Calculated properties

We ran r²SCAN+rVV10 on TlPb3S4 in Pmmm and found that its convex hull distance ΔE_hull is 21 meV atom⁻¹, its cohesive energy is 3.56 eV atom⁻¹, its total density of states (TDOS) at E_F is 0.22 per eV per atom, its unrenormalized Sommerfeld coefficient γ_0 is 4.24 mJ/(mol K²), its crystal density is 7.70 g/cm³ and its heat of formation with spin-orbit effects included is -0.462 eV atom⁻¹. When rhombohedral La2PdAl in R3m, rhombohedral is calculated with r²SCAN, the convex hull distance ΔE_hull is 91 meV atom⁻¹, the cohesive energy is 4.45 eV atom⁻¹, the total density of states (TDOS) at E_F is 0.93 per eV per atom, the unrenormalized Sommerfeld coefficient γ_0 is 8.80 mJ/(mol K²) and the crystal density is 6.73 g/cm³. When cubic ZnCr2Se2S2 in F-43m, cubic is calculated with r²SCAN, the isochoric molar heat capacity at 50 K is 32.2 J/(mol K), the isochoric molar heat capacity at 100 K is 88.2 J/(mol K), the isochoric molar heat capacity at 200 K is 142.1 J/(mol K), the isochoric molar heat capacity at 298 K is 158.2 J/(mol K), the isochoric molar heat capacity at 600 K is 170.1 J/(mol K) and the isochoric molar heat capacity at 1000 K is 172.9 J/(mol K). When orthorhombic CaPd6In6 in Immm, orthorhombic is calculated with r²SCAN, the convex hull distance ΔE_hull is 40 meV atom⁻¹, the cohesive energy is 3.75 eV atom⁻¹, the total density of states (TDOS) at E_F is 0.59 per eV per atom, the unrenormalized Sommerfeld coefficient γ_0 is 17.9 mJ/(mol K²) and the crystal density is 9.14 g/cm³. When Sc6O5N in C2/m is calculated with r²SCAN, the convex hull distance ΔE_hull is 46 meV atom⁻¹, the cohesive energy is 6.62 eV atom⁻¹, the total density of states (TDOS) at E_F is 0.33 per eV per atom, the unrenormalized Sommerfeld coefficient γ_0 is 9.4 mJ/(mol K²) and the crystal density is 4.55 g/cm³. We ran r²SCAN on orthorhombic Li2Si2O5 (lithium disilicate) in Pbcn, orthorhombic and found that its phonon entropy S_ph(50 K) is 4.5 J/(mol K), its phonon entropy S_ph(100 K) is 22.5 J/(mol K), its phonon entropy S_ph(200 K) is 71.1 J/(mol K), its phonon entropy S_ph(298 K) is 120.6 J/(mol K), its phonon entropy S_ph(600 K) is 239.4 J/(mol K) and its phonon entropy S_ph(1000 K) is 342.9 J/(mol K). In the lab, Li2Si2O5 (phase not stated) shows a standard entropy of 125.5 J/(mol K) (298 K). We ran r²SCAN on Fe-Co-Zr glass (28 at.% Co and 20 at.% Zr, balance Fe) (remark: a learned potential made the glass; some cells are partly ordered) and found that its vibrational contribution to the entropy at 300 K is 3.81 k_B per atom and its zero-point energy (ZPE) is 33.5 meV atom⁻¹. We ran r²SCAN on orthorhombic La6AgAl5 in Cmmm, orthorhombic and found that its convex hull distance ΔE_hull is 87 meV atom⁻¹, its cohesive energy is 4.05 eV atom⁻¹, its total density of states (TDOS) at E_F is 0.83 per eV per atom, its unrenormalized Sommerfeld coefficient γ_0 is 23.5 mJ/(mol K²) and its crystal density is 5.32 g/cm³. We ran r²SCAN+rVV10 on tetragonal BaAg2AlTe4 in I-42m, tetragonal and found that its convex hull distance ΔE_hull is 52 meV atom⁻¹, its cohesive energy is 3.51 eV atom⁻¹, its total density of states (TDOS) at E_F is 0.40 per eV per atom, its unrenormalized Sommerfeld coefficient γ_0 is 7.60 mJ/(mol K²), its crystal density is 5.92 g/cm³ and its heat of formation with spin-orbit effects included is -0.711 eV atom⁻¹. We ran r²SCAN on cubic NiCo4S8 in F-43m, cubic and found that its convex hull distance ΔE_hull is 52 meV atom⁻¹, its cohesive energy is 4.08 eV atom⁻¹, its total density of states (TDOS) at E_F is 0.43 per eV per atom, its unrenormalized Sommerfeld coefficient γ_0 is 13.1 mJ/(mol K²) and its crystal density is 4.53 g/cm³. When hexagonal Ba3IrN3 in P63/m, hexagonal is calculated with r²SCAN, the convex hull distance ΔE_hull is 52 meV atom⁻¹, the cohesive energy is 4.56 eV atom⁻¹, the total density of states (TDOS) at E_F is 0.30 per eV per atom, the unrenormalized Sommerfeld coefficient γ_0 is 4.90 mJ/(mol K²), the crystal density is 6.72 g/cm³ and the heat of formation with spin-orbit effects included is -0.620 eV atom⁻¹. We ran PBEsol+DMFT on tetragonal Co2PdNi9 in P4/mmm, tetragonal and found that its linear specific heat coefficient γ is 285.8 mJ/(mol K²). We ran PET-MAD, harmonic, at constant volume, on a structure that the potential relaxed and DFT didn't on orthorhombic TaPd2Ge3 in Pmc21, orthorhombic and found that its MLIP harmonic C_V(298 K) is 142.2 J/(mol K). We ran PBEsol+DMFT on orthorhombic Nd2Rh2Al in Immm, orthorhombic (at a pressure of 5 GPa) and found that its linear specific heat coefficient γ is 6.280 mJ/(mol K²). We ran r²SCAN on monoclinic YSiF7 in P21, monoclinic and found that its isochoric molar heat capacity at 50 K is 26.1 J/(mol K), its isochoric molar heat capacity at 100 K is 71.1 J/(mol K), its isochoric molar heat capacity at 200 K is 136.8 J/(mol K), its isochoric molar heat capacity at 298 K is 171.0 J/(mol K), its isochoric molar heat capacity at 600 K is 207.9 J/(mol K) and its isochoric molar heat capacity at 1000 K is 217.8 J/(mol K). We ran PBEsol+DMFT on orthorhombic CuSiSO2 in Pmc21, orthorhombic (at a pressure of 2 GPa) and found that its linear specific heat coefficient γ is 3.430 mJ/(mol K²). When hexagonal CaNi4Ga6 in P-6m2, hexagonal is calculated with PBEsol+DMFT, the linear specific heat coefficient γ is 11.36 mJ/(mol K²). We ran r²SCAN on tetragonal CrPd2Au in P4/mmm, tetragonal and found that its convex hull distance ΔE_hull is 0.0 meV atom⁻¹, its cohesive energy is 3.97 eV atom⁻¹, its total density of states (TDOS) at E_F is 0.67 per eV per atom, its unrenormalized Sommerfeld coefficient γ_0 is 6.28 mJ/(mol K²), its crystal density is 12.38 g/cm³ and its heat of formation with spin-orbit effects included is -0.198 eV atom⁻¹. When orthorhombic Mg4In2Bi in Cmcm, orthorhombic is calculated with r²SCAN, the convex hull distance ΔE_hull is 127 meV atom⁻¹, the cohesive energy is 2.06 eV atom⁻¹, the total density of states (TDOS) at E_F is 0.37 per eV per atom, the unrenormalized Sommerfeld coefficient γ_0 is 6.02 mJ/(mol K²), the crystal density is 5.05 g/cm³ and the heat of formation with spin-orbit effects included is -0.067 eV atom⁻¹. We ran PBEsol+DMFT on tetragonal Ti2Ge in P4/nmm, tetragonal and found that its linear specific heat coefficient γ is 7.656 mJ/(mol K²). We ran r²SCAN on orthorhombic CaMgCu in Cmcm, orthorhombic and found that its convex hull distance ΔE_hull is 32 meV atom⁻¹, its cohesive energy is 2.65 eV atom⁻¹, its total density of states (TDOS) at E_F is 0.51 per eV per atom, its unrenormalized Sommerfeld coefficient γ_0 is 3.63 mJ/(mol K²) and its crystal density is 3.11 g/cm³. When tetragonal Ti2Mn2Pd2AlGe in P-4m2, tetragonal is calculated with PBEsol+DMFT, the linear specific heat coefficient γ is 20.136 mJ/(mol K²). We ran PBEsol+DMFT on tetragonal Sc2Ti2CdSb in I4mm, tetragonal and found that its linear specific heat coefficient γ is 33.918 mJ/(mol K²). When monoclinic Pt8NiAg in P2/m, monoclinic is calculated with PBEsol+DMFT, the linear specific heat coefficient γ is 46.31 mJ/(mol K²).